Simulation summary

[HSE06] AuNSr2 (space group R-3m): conventional cell volume (hexagonal axes) = 296.0 Å³, number of atoms in the cell = 12
[SevenNet-l3i5 (machine-learned potential)] CsErSe4 (space group P4/nbm) (remark: not the ground state): conventional cell volume (Z = 2) = 361.8 Å³
[HSE06+D3] GaInSe2 (space group Pmma): conventional cell volume = 444.6 Å³, number of atoms in the cell = 16, volume per atom = 27.79 Å³
[MEAM (force field)] CuPt4 (space group I4/m): conventional cell volume (10 atoms) = 145.4 Å³, volume per atom = 14.54 Å³
[B1WC] Rb4Sb2Zn (space group R-3m): conventional cell volume (hexagonal axes, Z = 3) = 973.0 Å³
[PBEsol] NbSbTi (space group I4/mmm): conventional cell volume = 227.6 Å³, number of atoms in the cell = 12
[TM] aluminum nitride (space group P42/mnm): conventional cell volume (8 atoms) = 86.49 Å³
[LAK] Ag3AuSe2 (space group R-3m): conventional cell volume (hexagonal axes, Z = 3) = 556.6 Å³